Calculated properties

Q: What does hybrid DFT (HSE06) give for an Al3Co2Nb(110) slab (space group P4/mmm) (t_film = 4.0 Å)?
A: The work function φ is 4.36 eV.

Q: What does DFT (r2SCAN) give for a C3N2Zr6(001) slab (space group C2/m) (2 N termination above 3 Zr)?
A: The work function φ is 5.28 eV.

Task: estimate the HSEsol result for an AsFe3(111) slab (space group Pm-3m) (t_film = 4.1 Å) (remark: doubtful).
Answer: work function φ 4.39 eV

Q: What does DFT (r2SCAN) give for an AlCuZn(100) slab (space group F-43m)?
A: The work function φ is 3.90 eV.

Task: estimate the DFT (r2SCAN) result for a FeNi2Rh(221) slab (space group P4/mmm).
Answer: work function φ 4.54 eV

Task: estimate the DFT (r2SCAN) result for a B20 SiTc(100) slab.
Answer: work function φ 4.50 eV

Q: What does r2SCAN+rVV10 give for a B33 CoZr(010) slab?
A: The work function φ is 3.84 eV.

Task: estimate the DFT (r2SCAN) result for an In2PdY(021) slab (space group Cmcm).
Answer: work function φ 3.82 eV

Task: estimate the DFT (r2SCAN) result for a MgZn4Zr3(116) slab (space group I4/mmm).
Answer: work function φ 4.04 eV

Q: What does DFT (r2SCAN) give for an AsRhSc(10-10) slab (space group P-62m) (Rh termination above As)?
A: The work function φ is 4.08 eV.

Q: What does DFT (r2SCAN) give for the (10-11) surface of Ti4InGaN2 (space group P-6m2) (ending in In over Ti)?
A: The work function φ is 3.85 eV.

Q: What does DFT (r2SCAN) give for a BaGe2Mg3(001) slab (space group C2/m) (a half-occupied layer of Mg termination above Mg and Ge)?
A: The work function φ is 3.63 eV.